compound	space group	functional	result
KVO2(SeO4)·3H2O	P21	r2SCAN	quadrupole coupling size (V) 8.93 MHz; highest NQR line (V) 1.77 MHz; field gradient Vzz (Se) -6.63 ×10²¹ V/m²; field gradient's asymmetry (Se) 0.28
orthorhombic Ba₂CuAl	Amm2, #38	r2SCAN	quadrupole coupling size (Al) 7.56 MHz; highest NQR line (Al) 2.21 MHz
triclinic C₁₄H₁₅NO₂S	P1̄, #2	r2SCAN+rVV10	quadrupole coupling size (S) 5.46 MHz; highest NQR line (S) 2.80 MHz
orthorhombic RbCuS	Pnma, #62	r2SCAN+rVV10	quadrupole coupling size (Cu) 50.4 MHz; highest NQR line (Cu) 25.2 MHz; field gradient Vzz (S) -4.96 ×10²¹ V/m²; field gradient's asymmetry (S) 0.40; quadrupole coupling size (S) 8.32 MHz; highest NQR line (S) 4.27 MHz
tetragonal Sr₂BiNbO₆	P4mm, #99	r2SCAN	quadrupole coupling size (Bi) 357 MHz; highest NQR line (Bi) 59.6 MHz; field gradient Vzz (Nb) 12.1 ×10²¹ V/m²; field gradient's asymmetry (Nb) 0.00; quadrupole coupling size (Nb) 93.9 MHz; highest NQR line (Nb) 15.7 MHz
rhombohedral BaSrAuI	R3m, #160	r2SCAN+rVV10	quadrupole coupling size (Sr) 7.94 MHz; highest NQR line (Sr) 1.32 MHz; field gradient Vzz (I) 4.22 ×10²¹ V/m²; field gradient's asymmetry (I) 0.00; quadrupole coupling size (I) 70.2 MHz; highest NQR line (I) 21.0 MHz
rhombohedral K₂NiP₂O₆	R3̄m, #166	r2SCAN+U	quadrupole coupling size (Ni) 0.233 MHz; highest NQR line (Ni) 0.116 MHz; field gradient Vzz (P) -1.03 ×10²¹ V/m²; field gradient's asymmetry (P) 0.00; field gradient Vzz (O) 9.13 ×10²¹ V/m²; field gradient's asymmetry (O) 0.26
monoclinic NbMn₂Pd₈	C2/m, #12	r2SCAN	quadrupole coupling size (Mn) 11.1 MHz; highest NQR line (Mn) 3.00 MHz
Ca2MgO3	P-3m1	r2SCAN	quadrupole coupling size (Mg) 3.29 MHz; highest NQR line (Mg) 0.986 MHz
hexagonal Zr₃Ti₂Au₃	P6₃/mcm, #193	r2SCAN	quadrupole coupling size (Ti) 12.6 MHz; highest NQR line (Ti) 2.69 MHz
Ba2Pd3Sn4Bi	P-4m2	r2SCAN	quadrupole coupling size (Bi) 443 MHz; highest NQR line (Bi) 73.8 MHz
BaMg2Ag2In2	R-3m	r2SCAN	quadrupole coupling size (In) 110 MHz; highest NQR line (In) 18.4 MHz
trigonal GdCu₃(OH)₆Cl₃	P3̄m1, #164	r2SCAN+U	quadrupole coupling size (Cu) 79.4 MHz; highest NQR line (Cu) 39.7 MHz; field gradient Vzz (O) 9.19 ×10²¹ V/m²; field gradient's asymmetry (O) 0.85; quadrupole coupling size (O) 5.69 MHz; highest NQR line (O) 1.54 MHz
monoclinic FrRaNbSe₄	P2₁/m, #11	r2SCAN+rVV10	quadrupole coupling size (Nb) 25.6 MHz; highest NQR line (Nb) 4.22 MHz
orthorhombic BaCa₂Zn	Immm, #71	r2SCAN	quadrupole coupling size (Ca) 1.56 MHz; highest NQR line (Ca) 0.335 MHz; field gradient Vzz (Zn) 1.28 ×10²¹ V/m²; field gradient's asymmetry (Zn) 0.36; quadrupole coupling size (Zn) 3.78 MHz; highest NQR line (Zn) 1.11 MHz
tetragonal KCuO	I4/mmm, #139	r2SCAN	quadrupole coupling size (Cu) 48.5 MHz; highest NQR line (Cu) 24.3 MHz; field gradient Vzz (O) -5.81 ×10²¹ V/m²; field gradient's asymmetry (O) 0.15; quadrupole coupling size (O) 3.59 MHz; highest NQR line (O) 1.07 MHz
rhombohedral Cr₃N₂	R3̄c, #167	r2SCAN	quadrupole coupling size (N) 0.286 MHz; highest NQR line (N) 0.224 MHz
hexagonal Sc₃NiPt₂In₃	P6̄2m, #189	r2SCAN	quadrupole coupling size (Ni) 13.1 MHz; highest NQR line (Ni) 6.57 MHz; field gradient Vzz (In) 6.05 ×10²¹ V/m²; field gradient's asymmetry (In) 0.13; quadrupole coupling size (In) 113 MHz; highest NQR line (In) 18.8 MHz
BaMo3Se3	P63/m	r2SCAN	quadrupole coupling size (Mo) 3.62 MHz; highest NQR line (Mo) 0.973 MHz; field gradient Vzz (Se) -8.38 ×10²¹ V/m²; field gradient's asymmetry (Se) 0.52
MgPd2Zn5	Pbam	r2SCAN	quadrupole coupling size (Pd) 10.6 MHz; highest NQR line (Pd) 3.08 MHz
tetragonal ZrCo₂GaAl₄	I4/mmm, #139	r2SCAN	quadrupole coupling size (Co) 29.9 MHz; highest NQR line (Co) 6.41 MHz; field gradient Vzz (Ga) 10.1 ×10²¹ V/m²; field gradient's asymmetry (Ga) 0.00; quadrupole coupling size (Ga) 41.9 MHz; highest NQR line (Ga) 21.0 MHz
monoclinic MgGa₂TeS₆	C2/c, #15	r2SCAN	quadrupole coupling size (Ga) 23.3 MHz; highest NQR line (Ga) 11.8 MHz; field gradient Vzz (Te) 17.0 ×10²¹ V/m²; field gradient's asymmetry (Te) 0.73
monoclinic KSbPo₂	C2/c, #15	r2SCAN+rVV10	quadrupole coupling size (Sb) 163 MHz; highest NQR line (Sb) 43.5 MHz; field gradient Vzz (Po) 107 ×10²¹ V/m²; field gradient's asymmetry (Po) 0.90
trigonal BaMgPt₂Ga₂	P3̄m1, #164	r2SCAN	quadrupole coupling size (Mg) 5.03 MHz; highest NQR line (Mg) 1.51 MHz; field gradient Vzz (Ga) 7.01 ×10²¹ V/m²; field gradient's asymmetry (Ga) 0.00; quadrupole coupling size (Ga) 29.0 MHz; highest NQR line (Ga) 14.5 MHz